Simulation summary

According to r2SCAN, tetragonal Co1 Y5 Zn4 (P4/mmm, #123) has a largest spin moment within a sphere of 1.56 μB. At the r2SCAN+rVV10 level, orthorhombic Bi3 In2 Sr3 (Cmcm, #63) shows an energy of formation of -0.69 eV/atom. According to r2SCAN, monoclinic Ba2 In1 Pt2 Sn3 (Cm, #8) has a colour CIELAB (L*) of 72, a colour CIELAB (a*) of 1, a colour CIELAB (b*) of 1 and a colour CIELAB (C*) of 2. At the HSE06 level, tetragonal Ge1 Ti1 Y1 (P4/nmm, #129) (remark: without LO-TO splitting) shows a top optical phonon of 280 cm-1. At the r2SCAN level, orthorhombic In2 Sc3 Y3 (Pmmm, #47) shows a mean Bader charge (Y) of 0.95 e, a mean Bader charge (Sc) of 0.61 e and a mean Bader charge (In) of -2.34 e. According to r2SCAN, tetragonal Al1 Ge1 Ti1 (I4<sub>1</sub>/amd, #141) has a net moment of 0.00 μB/atom. At the r2SCAN+U level, monoclinic Cl6 K2 Na1 Np1 (P2<sub>1</sub>/c, #14) shows a volume of 29.5 Å³/atom. According to evGW0@r2SCAN, rhombohedral As7 B3 Ga4 (R3m, #160) (ε<sub>biax</sub> = +2% in the (0001) plane) has a calculated smallest direct gap of 0.850 eV. At the r2SCAN level, YHf2B6 (P6/mmm) shows an absorption of a small sphere in water (400 to 700 nm) of 12 μm²/μm³ and an absorption of a small sphere in water (700 to 1350 nm) of 9.5 μm²/μm³. At the r2SCAN level, monoclinic Ba1 In2 Sn1 (P2<sub>1</sub>/m, #11) shows a calculated band gap with spin-orbit coupling of 0.00 eV. At the r2SCAN+rVV10 level, orthorhombic Ba2 S5 Sb1 Sn1 (Cmc2<sub>1</sub>, #36) shows a density of 4.58 g/cm³. According to HSE06, a H<sub>i</sub>-Ga<sub>Ge</sub> pair in Ge has a binding energy (positive if they attract) (Ga_Ge(-1) + H_i(+1) → Ga_Ge–H_i(0)) of 0.69 eV. According to r2SCAN, cubic B1 Hf1 Ru3 (Pm-3m, #221) has a states at the Fermi level per eV per atom of its element (Hf 5d) of 0.11, a states at the Fermi level per eV per atom of its element (Ru 4d) of 0.52 and a states at the Fermi level per eV per atom of its element (B 2p) of 0.11. At the PBEsol level, Ga<sub>Zn</sub> (site 2 of 2) in orthorhombic Cu3 Pt1 Zn4 (Pmma, #51) (substitution level 1/16) shows a substitution energy of -0.09 eV. At the HSE06 level, LiAlI4 (I-4) shows an elastic constant C13 of 4.36 GPa, an elastic constant C33 of 8.87 GPa, an elastic constant C44 of 4.52 GPa, a Poisson's ratio (Hill average) of 0.232, a longitudinal speed of sound in a polycrystal of 1.518 km/s and a transverse speed of sound in a polycrystal of 0.897 km/s. At the r2SCAN level, Eu4N2BrCl (P-6m2) shows a nearest neighbours (Eu–N) of 2.54 Å, a nearest neighbours (Eu–Cl) of 3.06 Å and a nearest neighbours (Eu–Br) of 3.17 Å.